Computed values

Task: estimate the revTPSS result for hcp Mg (P63/mmc) (remark: the same as without the splitting, since it has no polar mode).
Answer: highest Γ phonon frequency (with NAC) 252 1/cm